Computed values

RbPt2Se3 [R-3m]; Boltzmann equation in r2SCAN+rVV10; mean lattice thermal conductivity at 300 K by the Boltzmann equation in r2SCAN 2.71 W/(m K)
Lu₂SrS₄ [Pnma], temperature: 300; Boltzmann equation in r2SCAN; mean lattice thermal conductivity at 300 K by the Boltzmann equation in r2SCAN 2.88 W/(m K); lattice thermal conductivity in r2SCAN at 300 K in the worst direction 1.90 W/(m K); ratio of the lattice thermal conductivity in r2SCAN at 300 K in the best direction to that in the worst 2.4; mean width of the phonons, as a share of their frequency, in r2SCAN at 300 K 1.8 %; share of the lattice thermal conductivity that is tunnelling between modes at 300 K by the Boltzmann equation in r2SCAN 6 %
MgBiLiO₄ [Imma], temperature: 300; Boltzmann equation in r2SCAN; mean lattice thermal conductivity at 300 K by the Boltzmann equation in r2SCAN 9.16 W/(m K)
ZrIBr [P2₁/m], temperature: 300; Boltzmann equation in r2SCAN+rVV10; mean lattice thermal conductivity at 300 K by the Boltzmann equation in r2SCAN 5.00 W/(m K)
Ga₂RaS₄ [Cccm], temperature: 300; Boltzmann equation in r2SCAN; mean lattice thermal conductivity at 300 K by the Boltzmann equation in r2SCAN 4.13 W/(m K)
delafossite LaCuO2 [R-3m], temperature: 300, grain: 20; Boltzmann equation in r2SCAN; mean lattice thermal conductivity at 300 K by the Boltzmann equation in r2SCAN 15.41 W/(m K); lattice thermal conductivity in its worst direction at 300 K by the Boltzmann equation in r2SCAN 12.66 W/(m K); ratio of the best direction's lattice thermal conductivity to the worst's at 300 K by the Boltzmann equation in r2SCAN 1.65; mean width of the phonons, as a share of their frequency, at 300 K by the Boltzmann equation in r2SCAN 2.6 %; share of the lattice thermal conductivity that is tunnelling between modes at 300 K by the Boltzmann equation in r2SCAN 1 %; lattice thermal conductivity in r2SCAN at 300 K in grains of 20 nm 3.6 W/(m K)
ZnLa₂BaO₅ [I4/mcm], temperature: 300, grain: 20; Boltzmann equation in r2SCAN; mean lattice thermal conductivity at 300 K by the Boltzmann equation in r2SCAN 2.57 W/(m K); lattice thermal conductivity in its worst direction at 300 K by the Boltzmann equation in r2SCAN 2.44 W/(m K); ratio of the best direction's lattice thermal conductivity to the worst's at 300 K by the Boltzmann equation in r2SCAN 1.16; mean width of the phonons, as a share of their frequency, at 300 K by the Boltzmann equation in r2SCAN 3.5 %; share of the lattice thermal conductivity that is tunnelling between modes at 300 K by the Boltzmann equation in r2SCAN 18 %; lattice thermal conductivity in r2SCAN at 300 K in grains of 20 nm 1.6 W/(m K)
Hg₂GeSe₄ [I4̄]; Boltzmann equation in r2SCAN+rVV10; mean lattice thermal conductivity at 300 K by the Boltzmann equation in r2SCAN 1.09 W/(m K); lattice thermal conductivity in its worst direction at 300 K by the Boltzmann equation in r2SCAN 0.89 W/(m K); share of the lattice thermal conductivity that is tunnelling between modes in r2SCAN with dispersion forces at 300 K 7 %; mean width of the phonons, as a share of their frequency, in r2SCAN with dispersion forces at 300 K 3.7 %; ratio of the best direction's lattice thermal conductivity to the worst's at 300 K by the Boltzmann equation in r2SCAN 1.33
La2Sn2O7 [Fd-3m], temperature: 300, grain: 20; Boltzmann equation in r2SCAN; mean lattice thermal conductivity at 300 K by the Boltzmann equation in r2SCAN 6.98 W/(m K); lattice thermal conductivity in its worst direction at 300 K by the Boltzmann equation in r2SCAN 6.98 W/(m K); ratio of the best direction's lattice thermal conductivity to the worst's at 300 K by the Boltzmann equation in r2SCAN 1.00; mean width of the phonons, as a share of their frequency, at 300 K by the Boltzmann equation in r2SCAN 2.2 %; share of the lattice thermal conductivity that is tunnelling between modes at 300 K by the Boltzmann equation in r2SCAN 6 %; lattice thermal conductivity in r2SCAN at 300 K in grains of 20 nm 2.3 W/(m K)
TmPtOS2Cl [P-3m1], temperature: 300; Boltzmann equation in r2SCAN+rVV10; mean lattice thermal conductivity at 300 K by the Boltzmann equation in r2SCAN 42.09 W/(m K); lattice thermal conductivity in its worst direction at 300 K by the Boltzmann equation in r2SCAN 0.53 W/(m K); ratio of the lattice thermal conductivity in r2SCAN with dispersion forces at 300 K in the best direction to that in the worst 118.1; mean width of the phonons, as a share of their frequency, in r2SCAN with dispersion forces at 300 K 0.5 %; share of the lattice thermal conductivity that is tunnelling between modes at 300 K by the Boltzmann equation in r2SCAN 0.0 %
wolframite-type gallium orthotantalate, temperature: 300, grain: 20; Boltzmann equation in r2SCAN; mean lattice thermal conductivity at 300 K by the Boltzmann equation in r2SCAN 9.62 W/(m K); lattice thermal conductivity in r2SCAN at 300 K in grains of 20 nm 4.2 W/(m K)
marcasite-type osmium diphosphide [Pnnm]; Boltzmann equation in r2SCAN; mean lattice thermal conductivity at 300 K by the Boltzmann equation in r2SCAN 39.09 W/(m K); ratio of the lattice thermal conductivity in r2SCAN at 300 K in the best direction to that in the worst 1.1; lattice thermal conductivity in r2SCAN at 300 K in the worst direction 37.71 W/(m K); mean width of the phonons, as a share of their frequency, at 300 K by the Boltzmann equation in r2SCAN 0.5 %
CaI2 [Pbcn], temperature: 300; Boltzmann equation in r2SCAN+rVV10; mean lattice thermal conductivity at 300 K by the Boltzmann equation in r2SCAN 0.85 W/(m K)
ordered Mg₀.₈Hg₀.₂O [R3̄m], temperature: 300; Boltzmann equation in r2SCAN; mean lattice thermal conductivity at 300 K by the Boltzmann equation in r2SCAN 14.95 W/(m K); lattice thermal conductivity in r2SCAN at 300 K in the worst direction 6.98 W/(m K); ratio of the lattice thermal conductivity in r2SCAN at 300 K in the best direction to that in the worst 2.7; mean width of the phonons, as a share of their frequency, in r2SCAN at 300 K 1.1 %; share of the lattice thermal conductivity that is tunnelling between modes at 300 K by the Boltzmann equation in r2SCAN 4 %
Zn₄CsAs₃ [P4/mmm], temperature: 300; Boltzmann equation in r2SCAN; mean lattice thermal conductivity at 300 K by the Boltzmann equation in r2SCAN 1.52 W/(m K); lattice thermal conductivity in its worst direction at 300 K by the Boltzmann equation in r2SCAN 0.60 W/(m K); ratio of the best direction's lattice thermal conductivity to the worst's at 300 K by the Boltzmann equation in r2SCAN 3.28
Na₂GeTeO₆ [P3̄1c], temperature: 300; Boltzmann equation in r2SCAN; mean lattice thermal conductivity at 300 K by the Boltzmann equation in r2SCAN 8.00 W/(m K)
marcasite-type iron diphosphide; Boltzmann equation in r2SCAN; mean lattice thermal conductivity at 300 K by the Boltzmann equation in r2SCAN 79.32 W/(m K); ratio of the lattice thermal conductivity in r2SCAN at 300 K in the best direction to that in the worst 1.2; lattice thermal conductivity in r2SCAN at 300 K in the worst direction 73.66 W/(m K); mean width of the phonons, as a share of their frequency, at 300 K by the Boltzmann equation in r2SCAN 0.2 %
K2LiWSb3O12 [P312], temperature: 300; Boltzmann equation in r2SCAN; mean lattice thermal conductivity at 300 K by the Boltzmann equation in r2SCAN 2.55 W/(m K)
La2ThO4Te [P4/nmm], temperature: 300; Boltzmann equation in r2SCAN; mean lattice thermal conductivity at 300 K by the Boltzmann equation in r2SCAN 6.09 W/(m K); share of the lattice thermal conductivity that is tunnelling between modes at 300 K by the Boltzmann equation in r2SCAN 4 %
PdCsTe₂ [C2/m], temperature: 300; Boltzmann equation in r2SCAN+rVV10; mean lattice thermal conductivity at 300 K by the Boltzmann equation in r2SCAN 0.39 W/(m K); lattice thermal conductivity in its worst direction at 300 K by the Boltzmann equation in r2SCAN 0.25 W/(m K); ratio of the best direction's lattice thermal conductivity to the worst's at 300 K by the Boltzmann equation in r2SCAN 2.08; mean width of the phonons, as a share of their frequency, in r2SCAN with dispersion forces at 300 K 4.2 %; share of the lattice thermal conductivity that is tunnelling between modes in r2SCAN with dispersion forces at 300 K 23 %
thallium(I) uranate (Tl₂UO₄) [P3̄m1], temperature: 300; Boltzmann equation in r2SCAN+rVV10; mean lattice thermal conductivity at 300 K by the Boltzmann equation in r2SCAN 1.94 W/(m K)
Na2UO4 [Pbam], temperature: 300; Boltzmann equation in r2SCAN; mean lattice thermal conductivity at 300 K by the Boltzmann equation in r2SCAN 4.12 W/(m K)
LaSeBr [P2₁/c]; Boltzmann equation in r2SCAN+rVV10; mean lattice thermal conductivity at 300 K by the Boltzmann equation in r2SCAN 1.20 W/(m K)